First-principles data

formula  symmetry  functional  result
wolframite-type ScTaO4  P2/c  MACE-MPA-0+D3(BJ) (machine-learned potential)  unit-cell volume 141.1 Å³; number of atoms in the cell 12
orthorhombic Nb3 P4  Immm  DFT (PBEsol)  unit-cell volume 210.7 Å³; number of atoms in the cell 14
MgSnO3  C2/m  rigid-ion Morse (force field)  unit-cell volume 239.3 Å³; number of atoms in the cell 20; volume per atom 11.97 Å³
orthorhombic Al6 Mo1 Ti2  C222  SCAN  unit-cell volume 288.0 Å³; number of formula units Z 2
hexagonal Bi1 Ge2 Pd6  P-62c  r2SCAN+rVV10  unit-cell volume (18 atoms) 289.4 Å³
orthorhombic Mg3 O4 Zn1  Cmmm  DFT (PBE)  unit-cell volume 157.9 Å³; number of atoms in the cell 16
SrAl2HfO6  P4/mmm  DFT (PBEsol)  unit-cell volume (Z = 1) 99.17 Å³
tetragonal As1 Cs1 Sr1  P4/nmm  optB88-vdW  unit-cell volume 244.1 Å³; number of atoms in the cell 6
monoclinic Ge1 Si3  P2_1/m  SevenNet-0 (machine-learned potential)  unit-cell volume 170.3 Å³; number of formula units Z 2; volume per atom 21.29 Å³
tetragonal As1 Ca1 Pt1  I4_1md  r2SCAN meta-GGA  unit-cell volume 255.0 Å³; number of atoms in the cell 12
monoclinic Ag1 In1 Te4 Zr1  C2  r2SCAN+rVV10  unit-cell volume (28 atoms) 905.0 Å³
monoclinic S1 Se7 W4  Cm  PBE+D3(BJ)  unit-cell volume 469.7 Å³; number of formula units Z 2
trigonal Te  -  r2SCAN+D3(BJ)  unit-cell volume (3 atoms) 102.7 Å³; volume per atom 34.22 Å³
tetragonal Be2 Co1 Cu2  I4/mmm  DFT (PBE)  unit-cell volume 97.60 Å³; number of formula units Z 2
Mg2HfPt3  P4/mmm  DFT (PBEsol)  unit-cell volume 98.68 Å³; number of atoms in the cell 6; volume per atom 16.45 Å³
BaAg2SiSe2S2  Fmm2  MS1  unit-cell volume 802.4 Å³; number of formula units Z 4